First-principles data

Task: estimate the r2SCAN result for LaScO₃ (R-3c, #167).
Answer: conventional cell volume (hexagonal axes) 398.7 Å³ and number of atoms in the cell 30

Q: What does r2SCAN+rVV10 give for In₅SnBi₄ (P4/mmm, #123)?
A: The cell volume is 286.8 Å³ and the number of formula units Z is 1.

Task: estimate the vdW-DF3-opt1 result for ReSSe (F-43m, #216).
Answer: unit cell volume 895.5 Å³ and number of formula units Z 16

Task: estimate the LDA result for Mg₄SSeTe₂ (Amm2, #38).
Answer: unit-cell volume (32 atoms) 906.3 Å³

Q: What does PBE give for Ge₃ZrSn₂O₉ (P-3m1, #164)?
A: The unit cell volume is 213.6 Å³ and the number of formula units Z is 1.

Task: estimate the rVV10 result for AlTe (C2/m, #12) (remark: doubtful: it relaxed to a cell whose proportions differ from the given one's by over 8%).
Answer: cell volume V (Z = 4) 257.2 Å³

Q: What does MACE-MPA-0 (machine-learned potential) give for chalcopyrite LiInSe₂ (I-42d, #122)?
A: The unit cell volume (Z = 4) is 430.9 Å³.

Q: What does LDA give for perovskite KCoF₃ (Pm-3m, #221)?
A: The unit cell volume (Z = 1) is 61.91 Å³.